Computed values

We ran r2SCAN on C1 Ru3 Sc1 in Pm-3m and found that its absolute Raman scattering efficiency of the strongest line is 0 ×10⁻⁹ per cm per sr and its Raman efficiency (total) is 0 ×10⁻⁹ per cm per sr.
When Ce3Tl in Pm-3m is calculated with r2SCAN, the absolute Raman scattering efficiency of the strongest line is 0 ×10⁻⁹ per cm per sr and the Raman efficiency (total) is 0 ×10⁻⁹ per cm per sr.